Calculated properties

We ran r²SCAN shifted to the HSE06 gap on AgLiSe (Pmn21) and found that its calculated absorption threshold measured from the band-gap energy is 0.06 eV, its energy at which direct absorption first reaches 10 per micrometre is 3.22 eV, its linear absorption coefficient (direct transitions, 589 nm) is 2.4 per μm and its ideal PCE at 0.5 μm absorber thickness (direct transitions only) is 27.5 %.
We ran revPBE+D3 on LiYbW2O8 (P2/c) and found that its net spin moment is 0.08 μB per atom.
We ran HSE on Mg3HgSe3Te (P3m1) (-1.2% biaxial strain in the (11-20) plane) and found that its softest optical mode frequency at q = 0 (negative if unstable) is 25.12 cm⁻¹.
We ran r²SCAN+rVV10 on Pnma Ca2Ge(001) on P42/nmc HfO2(001) and found that its ideal work of separation (W_sep) is 1.30 J/m² and its minimum atom–atom distance between film and substrate is 2.33 Å.